{"compound": "SnBiSbTe4", "space_group": "R3m", "method": "LDA", "unit cell volume (hexagonal axes) [Å³]": 667.3, "number of atoms in the cell": 21}
{"compound": "AuMo7Se16", "space_group": "P1", "method": "r²SCAN+rVV10", "cell volume (24 atoms) [Å³]": 508.8}
{"compound": "SnSe", "space_group": "P63mc", "method": "r²SCAN+rVV10+SOC", "unit cell volume [Å³]": 229.8, "number of formula units Z": 4}
{"compound": "NaZn4Sb2", "space_group": "R-3m", "method": "r²SCAN", "conventional cell volume (hexagonal axes) [Å³]": 465.4, "number of atoms in the cell": 21}
{"compound": "cadmium telluride", "space_group": "P4/nmm", "method": "r²SCAN+rVV10", "unit cell volume (Z = 2) [Å³]": 124.4}
{"compound": "LiAlC", "space_group": "Pnma", "method": "r²SCAN", "conventional cell volume [Å³]": 120.0, "number of formula units Z": 4}
{"compound": "CdI2-type titanium dichloride", "method": "SCAN", "volume of the conventional unit cell (Z = 1) [Å³]": 68.85}
{"compound": "InAlSe2", "space_group": "Cm", "method": "PET-OMAD-S+D3(BJ) (machine-learned potential)", "remark": "doubtful: it relaxed to a cell whose proportions differ from the given one's by over 8%", "unit-cell volume [Å³]": 380.2, "number of formula units Z": 4, "volume per atom [Å³]": 23.76}